Calculated properties

According to DD-RSH-CAM, Mg at the Sc position (Mg_Sc) in ordered Sc0.125Ga0.875N in Cm (remark: further charges may be stable) has an emission width at 300 K (electron capture at charge 0) of 0.53 eV.

At the r2SCAN+rVV10 level, the (0001) surface of Mn2TiS6 in P-3m1 (ending in S over Mn, S and S, from the bulk band edges) shows a surface electron affinity of 5.80 eV.

According to r2SCAN+rVV10, KMgSb in P4/nmm has a field gradient Vzz (K) of 0.33 ×10²¹ V/m², a field gradient's asymmetry (K) of 0.00, a quadrupole coupling size (K) of 0.480 MHz, a highest NQR line (K) of 0.240 MHz, a field gradient Vzz (Mg) of 0.23 ×10²¹ V/m² and a field gradient's asymmetry (Mg) of 0.00.

According to r2SCAN+rVV10, Ba2Pt2Al in R-3m has a colour CIELAB (L*) of 72, a colour CIELAB (a*) of 1, a colour CIELAB (b*) of -2 and a colour CIELAB (C*) of 2.

At the r2SCAN+U+rVV10 level, MgCo5MnO12 in P1 shows a layer spacing in the crystal of 9.23 Å and a shortest contact between layers of 2.94 Å.

At the DFT (r2SCAN) level, YRhAl3 in Pnma shows a nearest neighbours (Rh–Al) of 2.40 Å and a nearest neighbours (Y–Al) of 3.06 Å.

At the r2SCAN+rVV10 level, PrCd(111)/SiC2N4(111) (remark: this method failed a lab check: work of separation) shows a work of separation of 1.50 J/m².

According to r2SCAN+rVV10, CoAlCl6 in C2/m has an energy of formation of -1.39 eV/atom.

At the PET-OMat-S (machine-learned potential) level, TaIrCuIn in F-43m shows an energy of formation of -0.18 eV/atom.

According to DFT (r2SCAN), YNiGe3 in Cmmm has a phonon-limited resistivity at 300 K of 28.0 μΩ cm.

At the DFT (r2SCAN) level, MnP2 in Pnnm shows a bulk modulus of 115 GPa.

According to DFT (r2SCAN), Zr10Bi7 in P-31m has an electrons per atom (filled shells, Zr 4d) of 3.2, a band centre from the Fermi level (filled shells, Zr 4d) of -2.07 eV, an electrons per atom (filled shells, Bi 6s) of 1.6, a band centre from the Fermi level (filled shells, Bi 6s) of -11.99 eV, an electrons per atom (filled shells, Bi 6p) of 3.5 and a band centre from the Fermi level (filled shells, Bi 6p) of -3.79 eV.

According to DFT (r2SCAN), Zr4Al11Ge in Pmmm has an electrons per atom (filled shells, Zr 4d) of 3.5, a band centre from the Fermi level (filled shells, Zr 4d) of -2.53 eV, an electrons per atom (filled shells, Al 3p) of 2.1, a band centre from the Fermi level (filled shells, Al 3p) of -3.85 eV, an electrons per atom (filled shells, Ge 4s) of 1.3 and a band centre from the Fermi level (filled shells, Ge 4s) of -9.44 eV.

At the r2SCAN+rVV10 level, HfS3(001)/Bi2Te2Se(0001) shows a work of separation of 0.29 J/m², a shortest distance across of 3.73 Å and an interface dipole of -0.07 eV.

At the DFT (r2SCAN) level, RbNa2InF6 in R3 shows a hole mass (in the ab plane) of 14 m_e.

At the DFT (r2SCAN) level, Pt substituting for Ti in Tl2InTiCl6 in R-3 (1 in 4) (remark: doubtful) shows a net spin moment of the cell of 4 μB.

According to DFT (r2SCAN), PtAlTeO6 in P42nm has a reflectance (450 nm) of 16 %, a reflectance (550 nm) of 10 %, a reflectance (633 nm) of 11 % and a reflectance (650 nm) of 13 %.

At the DFT (r2SCAN) level, Sr2CoGaN in P4/mmm shows a nearest neighbours (Co–N) of 1.78 Å, a nearest neighbours (Sr–N) of 2.76 Å and a nearest neighbours (Sr–Ga) of 3.28 Å.

At the r2SCAN with spin–orbit coupling level, p-type conduction in AgGaTe2 (silver gallium telluride) in P-4m2 (remark: The undoped crystal's own electrons and holes change the coefficient by 10 μV/K or more up to 10¹⁹ per cm³ at 300 K, up to 10¹⁹ at 600 K and up to 10²⁰ at 900 K, and the second set's often at heavier doping and lower temperature too. Those values, of which some even have their sign reversed, hang on the gap, and on giving electrons and holes the same relaxation time. r2SCAN usually makes a gap too narrow. HSE06 gives these bands a gap of 0.31 eV) shows a Seebeck coefficient at 300 K (doping 1e+18 per cm³) of -5 μV/K, a Seebeck coefficient at 300 K (doping 1e+19 per cm³) of 162 μV/K, a Seebeck coefficient at 300 K (doping 1e+20 per cm³) of 104 μV/K and a Seebeck coefficient at 300 K (doping 1e+21 per cm³) of 40 μV/K.

At the r2SCAN+rVV10 level, Ba2CuZrN3 in P2_1/c shows a net moment of 0.00 μB/atom.

According to HLE17, Fr2MoOBr5 in I4mm (remark: doubtful) has a mean electron mass of 3.08 m_e.

At the r2SCAN+rVV10 level, C10H12N6O in C2/c shows a mean Bader basin volume (C) of 8.9 Å³, a mean Bader basin volume (H) of 6.2 Å³, a mean Bader basin volume (O) of 15.3 Å³ and a mean Bader basin volume (N) of 17.6 Å³.

According to hybrid DFT (HSE06), In at the Hf position complexed with Mg at the Hf position (In_Hf–Mg_Hf) in monoclinic hafnia (remark: the host may rearrange around In_Hf–Mg_Hf(0)) has a net spin moment (charge 0) of 1 μB.

According to DFT (r2SCAN), AuCu3-type PrSn3 has a states at the Fermi level per eV per atom of its element (Pr 5d) of 0.58, a states at the Fermi level per eV per atom of its element (Sn 5s) of 0.11 and a states at the Fermi level per eV per atom of its element (Sn 5p) of 0.50.

According to r2SCAN with spin–orbit coupling, p-type conduction in Ba4Bi2O in P2_1/m (remark: The undoped crystal's own electrons and holes change the coefficient by 10 μV/K or more up to 10¹⁸ per cm³ at 600 K and up to 10¹⁹ at 900 K, and the second set's often at heavier doping and lower temperature too. Those values hang on the gap, and on giving electrons and holes the same relaxation time. r2SCAN usually makes a gap too narrow. HSE06 gives these bands a gap of 0.61 eV) has a Seebeck coefficient at 300 K (doping 1e+18 per cm³) of 432 μV/K, a Seebeck coefficient at 300 K (doping 1e+19 per cm³) of 243 μV/K and a Seebeck coefficient at 300 K (doping 1e+20 per cm³) of 97 μV/K.

At the DFT (r2SCAN) level, Cu2CdGeSe4 in Pmn21 shows a non-polar reference's energy above the crystal of 209 meV/atom.

At the r2SCAN+rVV10 level, InZrI6 in C2 shows a hole mass (along b) of 1.1 m_e, a hole mass (along a) of 1.5 m_e and a hole mass (normal to the ab plane) of 26 m_e.

At the hybrid DFT (HSE06) level, the (001) surface of SnSO4 in P-1 (ending in half a plane of O over S, from the bulk band edges) shows a surface ionization energy of 7.01 eV.

According to r2SCAN+rVV10 with HSE06 band edges, a film of cubic CdSe(110) on cubic CdS(110) has a valence offset (film less substrate) of 0.61 eV.

According to DFT (r2SCAN), CaMnFeP2 in I-4m2 has an electrons per atom (filled shells, Mn 3d) of 5.8, a band centre from the Fermi level (filled shells, Mn 3d) of -3.25 eV, an electrons per atom (filled shells, Fe 3d) of 6.9, a band centre from the Fermi level (filled shells, Fe 3d) of -2.64 eV, an electrons per atom (filled shells, P 3p) of 4.2 and a band centre from the Fermi level (filled shells, P 3p) of -4.17 eV.

According to DFT (r2SCAN), Sr8Zn2Ga in C2/m has an energy of formation of -0.12 eV/atom.

According to r2SCAN+rVV10, CsNiPaTe3 in P2_1/m has a mean Bader basin volume (Cs) of 38.1 Å³, a mean Bader basin volume (Ni) of 15.6 Å³, a mean Bader basin volume (Pa) of 21.8 Å³ and a mean Bader basin volume (Te) of 41.3 Å³.